DFT results

SrCaSi [Pnma] was studied in r²SCAN, where its vibrational contribution to the entropy at 50 K equals 12.3 J/(mol K), its vibrational contribution to the entropy at 100 K equals 38.4 J/(mol K), its vibrational contribution to the entropy at 200 K equals 80.1 J/(mol K), its vibrational contribution to the entropy at 298 K equals 107.7 J/(mol K), its vibrational contribution to the entropy at 600 K equals 158.4 J/(mol K) and its vibrational contribution to the entropy at 1000 K equals 196.5 J/(mol K).
monoclinic LuWO$_{4}$ [P2/c] was studied in r2SCAN+U, where its volume V at T = 300 K equals 11.90 Å³ per atom, its ρ(300 K) equals 9.84 g cm⁻³, its static bulk modulus equals 174 GPa, its K(T = 0 K) equals 169 GPa, its K(T = 300 K) equals 165 GPa and its isobaric heat capacity at 300 K equals 115.8 J/(mol K).
B11 TiAu was studied in r²SCAN, where its lowest zone-center optical phonon frequency (negative if imaginary) equals 100.5 1/cm, its coefficient of linear expansion at 300 K averaged over the three principal axes equals 9.862 ppm/K, its macroscopic Grüneisen parameter at 300 K equals 1.961, its C$_{p}$(300 K) equals 48.48 J/(mol K) and its entropy at 298.15 K equals 71.08 J/(mol K).
Within r²SCAN, hexagonal ZrTaGaC [P-6m2] is found to have a hull distance of 46 meV per atom, a cohesion energy of 6.74 eV atom⁻¹, a D(E$_{F}$) of 0.34 per eV per atom, a γ$_{band}$ of 3.24 mJ/(mol K²), a density of 9.55 g cm⁻³ and a DFT+SOC formation energy of -0.715 eV atom⁻¹.
The (110) facet of cubic TiFe$_{2}$Ga [Fm-3m] (4.1 Å slab) was studied in PBEsol+DMFT, where its Sommerfeld parameter γ equals 32.144 mJ/(mol K²).
TaRuSb [F-43m] was studied in r²SCAN, where its vibrational contribution to the entropy at 50 K equals 7.5 J/(mol K), its vibrational contribution to the entropy at 100 K equals 30.0 J/(mol K), its vibrational contribution to the entropy at 200 K equals 69.6 J/(mol K), its vibrational contribution to the entropy at 298 K equals 96.9 J/(mol K), its vibrational contribution to the entropy at 600 K equals 147.6 J/(mol K) and its vibrational contribution to the entropy at 1000 K equals 185.4 J/(mol K).
Within r²SCAN, rhombohedral trithorium tetranitride (Th3N4) [R-3m] is found to have a vibrational contribution to the entropy at 50 K of 21.7 J/(mol K), a vibrational contribution to the entropy at 100 K of 62.3 J/(mol K), a vibrational contribution to the entropy at 200 K of 133.0 J/(mol K), a vibrational contribution to the entropy at 298 K of 187.6 J/(mol K), a vibrational contribution to the entropy at 600 K of 298.2 J/(mol K) and a vibrational contribution to the entropy at 1000 K of 385.0 J/(mol K). As measured, it has a standard entropy of 43.7 cal/(mol K) (298 K, low-temperature adiabatic calorimetry).
Within PBEsol+DMFT, cubic NbNiCo$_{4}$ [F-43m] is found to have a Sommerfeld parameter γ of 77.76 mJ/(mol K²).
La3PtSi3 [Imm2] was studied in r²SCAN, where its hull distance equals 37 meV per atom, its cohesion energy equals 5.47 eV atom⁻¹, its D(E$_{F}$) equals 0.58 per eV per atom, its γ$_{band}$ equals 9.59 mJ/(mol K²), its density equals 6.74 g cm⁻³ and its DFT+SOC formation energy equals -0.967 eV atom⁻¹.
VTe5 [Cmcm] was studied in r2SCAN+rVV10, where its hull distance equals 73 meV per atom, its cohesion energy equals 3.11 eV atom⁻¹, its D(E$_{F}$) equals 0.12 per eV per atom, its γ$_{band}$ equals 1.68 mJ/(mol K²), its density equals 6.03 g cm⁻³ and its DFT+SOC formation energy equals -0.196 eV atom⁻¹.
orthorhombic Sr$_{2}$InTeSe$_{5}$ [Cmc2$_{1}$] was studied in r2SCAN+rVV10, where its hull distance equals 75 meV per atom, its cohesion energy equals 3.71 eV atom⁻¹, its D(E$_{F}$) equals 0.06 per eV per atom, its γ$_{band}$ equals 1.17 mJ/(mol K²), its density equals 5.31 g cm⁻³ and its DFT+SOC formation energy equals -1.203 eV atom⁻¹.
Within r²SCAN, tetragonal Y$_{2}$MgPd$_{3}$Al$_{4}$ [P-4m2] is found to have a hull distance of 92 meV per atom, a cohesion energy of 4.40 eV atom⁻¹, a D(E$_{F}$) of 0.63 per eV per atom, a γ$_{band}$ of 14.8 mJ/(mol K²) and a density of 5.48 g cm⁻³.
PdPt4Ni3 [I4/mmm] (+0.5% biaxial strain in the (110) plane) was studied in PBEsol+DMFT, where its Sommerfeld parameter γ equals 51.240 mJ/(mol K²).
Within PBEsol+DMFT, CrNi4 [I4/m] is found to have a Sommerfeld parameter γ of 26.800 mJ/(mol K²).
Within r²SCAN, hexagonal Ti$_{2}$AgC [P6$_{3}$/mmc] is found to have a hull distance of 55 meV per atom, a cohesion energy of 5.49 eV atom⁻¹, a D(E$_{F}$) of 0.62 per eV per atom, a γ$_{band}$ of 5.84 mJ/(mol K²) and a density of 6.34 g cm⁻³.
La2Pd2Pt4P [I4/mmm] was studied in r²SCAN, where its hull distance equals 90 meV per atom, its cohesion energy equals 5.65 eV atom⁻¹, its D(E$_{F}$) equals 0.39 per eV per atom, its γ$_{band}$ equals 8.19 mJ/(mol K²), its density equals 12.74 g cm⁻³ and its DFT+SOC formation energy equals -0.923 eV atom⁻¹.
Within r²SCAN, orthorhombic Ta$_{6}$V$_{3}$Ni$_{3}$C$_{2}$ [Imm2] is found to have a hull distance of 0.0 meV per atom, a cohesion energy of 6.93 eV atom⁻¹, a D(E$_{F}$) of 0.71 per eV per atom, a γ$_{band}$ of 23.5 mJ/(mol K²), a density of 12.65 g cm⁻³ and a DFT+SOC formation energy of -0.442 eV atom⁻¹.
Rb2PdPtO4 [C2] (C2 order) was studied in PBEsol+DMFT, where its Sommerfeld parameter γ equals 31.224 mJ/(mol K²).
Within PBEsol+DMFT, MnRu2PtNi4 [P4/mmm] (on the lattice of MnCo2PtNi4) is found to have a Sommerfeld parameter γ of 48.784 mJ/(mol K²).
Within PET-OMAD-S (machine-learned potential), rock-salt CaTe [Fm-3m] is found to have a coefficient of linear expansion at 300 K averaged over the three principal axes of 13.72 ppm/K, a macroscopic Grüneisen parameter at 300 K of 1.309, a C$_{p}$(300 K) of 49.00 J/(mol K) and an entropy at 298.15 K of 80.66 J/(mol K). In experiments on it, the standard entropy is 80.8 J/(mol K) (298 K).
Within r²SCAN, Y4Fe3B6 [C2/m] is found to have a molar heat capacity at constant volume at 50 K of 43 J/(mol K), a molar heat capacity at constant volume at 100 K of 112 J/(mol K), a molar heat capacity at constant volume at 200 K of 192 J/(mol K), a molar heat capacity at constant volume at 298 K of 240 J/(mol K), a molar heat capacity at constant volume at 600 K of 296 J/(mol K) and a molar heat capacity at constant volume at 1000 K of 313 J/(mol K).
orthorhombic Ba$_{3}$YSe$_{4}$ [Cmmm] was studied in r2SCAN+rVV10, where its hull distance equals 47 meV per atom, its cohesion energy equals 4.99 eV atom⁻¹, its D(E$_{F}$) equals 0.26 per eV per atom, its γ$_{band}$ equals 4.96 mJ/(mol K²) and its density equals 5.28 g cm⁻³.
Within r²SCAN, Ba2ZnIn3Ga4 [P-4m2] is found to have a hull distance of 41 meV per atom, a cohesion energy of 2.86 eV atom⁻¹, a D(E$_{F}$) of 0.35 per eV per atom, a γ$_{band}$ of 8.2 mJ/(mol K²) and a density of 6.35 g cm⁻³.
Within PET-OMAD-S (machine-learned potential), cubic Hf$_{2}$RuRh [Fm-3m] is found to have a lowest zone-center optical phonon frequency (negative if imaginary) of 145.8 1/cm, a coefficient of linear expansion at 300 K averaged over the three principal axes of 8.088 ppm/K, a macroscopic Grüneisen parameter at 300 K of 1.908, a C$_{p}$(300 K) of 97.80 J/(mol K) and an entropy at 298.15 K of 153.68 J/(mol K).
AgZn2GaS4 [I-42m] was studied in r²SCAN, where its molar heat capacity at constant volume at 50 K equals 55.2 J/(mol K), its molar heat capacity at constant volume at 100 K equals 107.2 J/(mol K), its molar heat capacity at constant volume at 200 K equals 162.4 J/(mol K), its molar heat capacity at constant volume at 298 K equals 180.8 J/(mol K), its molar heat capacity at constant volume at 600 K equals 194.4 J/(mol K) and its molar heat capacity at constant volume at 1000 K equals 197.6 J/(mol K).
tetragonal Nb$_{3}$Ge$_{2}$ [P4/mbm] was studied in r2SCAN, harmonic, where its upper edge divided by lower edge of the lowest-frequency gap in the r2SCAN phonon spectrum (set to 1 without a gap) equals 1, its vibrational zero-point energy at the r²SCAN level equals 34.6 meV per atom and its vibrational entropy S$_{vib}$ at 298 K (r2SCAN) equals 151.5 J/(mol K).
Ca3Ni4Zn2 [C2/m] was studied in r²SCAN, where its hull distance equals 0.0 meV per atom, its cohesion energy equals 3.31 eV atom⁻¹, its D(E$_{F}$) equals 0.47 per eV per atom, its γ$_{band}$ equals 9.99 mJ/(mol K²) and its density equals 4.91 g cm⁻³.
orthorhombic Zr$_{6}$Co$_{5}$Rh [Cmmm] was studied in r²SCAN, where its hull distance equals 9 meV per atom, its cohesion energy equals 5.67 eV atom⁻¹, its D(E$_{F}$) equals 0.58 per eV per atom, its γ$_{band}$ equals 16.4 mJ/(mol K²) and its density equals 7.80 g cm⁻³.
Within PET-OMAD-S (machine-learned potential), Sc3TlC [Pm-3m] is found to have a lowest zone-center optical phonon frequency (negative if imaginary) of 117.8 1/cm, a coefficient of linear expansion at 300 K averaged over the three principal axes of 7.884 ppm/K, a macroscopic Grüneisen parameter at 300 K of 1.179, a C$_{p}$(300 K) of 110.20 J/(mol K) and an entropy at 298.15 K of 141.15 J/(mol K).
Within PBEsol+DMFT, trigonal Ti$_{2}$MoSe$_{2}$Te$_{4}$ [P3m1] (using the Ta$_{2}$MoSe$_{2}$Te$_{4}$ cell parameters) is found to have a Sommerfeld parameter γ of 10.125 mJ/(mol K²).
The (110) surface of Zr3Ti2Ag [P4/mmm] (6.5 Å film) was studied in PBEsol+DMFT, where its Sommerfeld parameter γ equals 23.664 mJ/(mol K²).
Within r²SCAN, tetragonal MoPt$_{9}$Al$_{2}$ [P4/mmm] is found to have a hull distance of 26 meV per atom, a cohesion energy of 5.90 eV atom⁻¹, a D(E$_{F}$) of 0.48 per eV per atom, a γ$_{band}$ of 13.4 mJ/(mol K²), a density of 17.65 g cm⁻³ and a DFT+SOC formation energy of -0.550 eV atom⁻¹.